{"formula": "MgCdSSe", "sg": "Cm", "xc": "HSE06 hybrid DFT", "volume of the conventional unit cell [Å³]": 618.8, "number of formula units Z": 6}
{"formula": "α-PtO2", "sg": "P-3m1", "xc": "PBE+D3(BJ)", "volume of the conventional unit cell (3 atoms) [Å³]": 35.54}